Computed values

At the the study of a defect in DD-RSH-CAM (with r²SCAN+rVV10's lattice and size correction) level, H(i) in Ca3Cd2O5 (C2/m, monoclinic) shows a defect's acceptor level by DD-RSH-CAM, above the valence-band top of 4.21 eV, a defect's deepest level by DD-RSH-CAM, from the nearer band edge of 0.02 eV, an interstitial hydrogen's donor level below the conduction-band bottom, by DD-RSH-CAM of 0.02 eV and a formation energy of interstitial H⁺ at the valence-band top, from H2 gas, by DD-RSH-CAM of -1.88 eV.